compound, space group, system, method, remark, result
BeGeSb2, I-42d, -, r²SCAN+rVV10 shifted to the HSE06 gap, -, calculated absorption edge offset above Eg 1.19 eV; direct absorption onset at α = 10 μm⁻¹ 1.90 eV; α at 589 nm (direct transitions only) 27 per μm; photovoltaic efficiency limit of a 0.5 μm film from direct optical transitions 4.8 %
TiCu on c-BN(001), -, -, DFT (r2SCAN), -, interfacial energy γ 2.63 J/m²
Li6CuF12, R-3, -, DFT (r2SCAN), -, formation enthalpy -2.27 eV atom⁻¹
BaMo0.35W0.65O4, I41/a, random alloy, DFT (r2SCAN), -, formation enthalpy -2.83 eV atom⁻¹
Pb(N3)Cl, P21/m, -, DFT (r2SCAN), -, mean onsite force constant of the lead atoms 48 N/m; mean onsite force constant of the nitrogen atoms 673 N/m; mean onsite force constant of the chlorine atoms 50 N/m
UTe2Br2, P-1, -, r²SCAN+rVV10, -, magnitude of ms(U) with SOC 2.02 μB
cubic perovskite RbHgF3, Pm-3m, "Rb migration by the vacancy mechanism, charge: 1, path: the easiest", r²SCAN on a learned potential's paths, -, migration energy ΔEm 0.90 eV
PbSiCSn, P3m1, -, DFT (PBEsol), -, lowest zone-center optical phonon frequency (negative if imaginary) 24.00 1/cm
Ga3AlSbAs3, Amm2, -, hybrid DFT (HSE06), -, mean atomic volume 24.4 Å³ per atom
CaP4O11, Cmce, lithium-on-calcium substitution, r²SCAN with HSE06 band edges, further charges may be stable, number of unpaired electrons (q = 0) 1; number of unpaired electrons (q = -1) 0.00
Ba2CeCu2Se5, C2/m, -, r²SCAN+rVV10, -, conduction-band effective mass 21.00 mₑ
Tl3Ce2MnS6, C2/m, -, r²SCAN+rVV10, -, electric field gradient Vzz at Mn 0.77 ×10²¹ V/m²; EFG asymmetry parameter η at the Mn site 0.50; absolute value of the nuclear quadrupole coupling constant of manganese 6.18 MHz; highest pure quadrupole resonance frequency of manganese 1.78 MHz